Computed values

r²SCAN+rVV10 gives C7H6CoN4 in C2/c a layer-to-layer distance in the crystal of 7.03 Å and a shortest interatomic distance between layers of 2.27 Å.